{"compound": "monoclinic MnFeCl4 (manganese iron chloride)", "space_group": "C2/m", "method": "r2SCAN+U+rVV10", "in-plane hole effective mass m*_h,∥ [mₑ]": 4.3, "m_dh* [mₑ]": 5.7, "N_v at 300 K [per cm³]": 3.4e+20, "E(VB) − E(VB−1) in the spin channel of the valence-band maximum [eV]": 0.15, "energy separation between the spin-up and spin-down valence-band maxima [eV]": 0.55}
{"compound": "Mn5CrO12", "space_group": "C2/m", "method": "r2SCAN+U+rVV10", "in-plane hole effective mass m*_h,∥ [mₑ]": 1.7, "m_dh* [mₑ]": 5.7, "N_v at 300 K [per cm³]": 3.4e+20, "E(VB) − E(VB−1) in the spin channel of the valence-band maximum [eV]": 0.29, "energy separation between the spin-up and spin-down valence-band maxima [eV]": 0.52}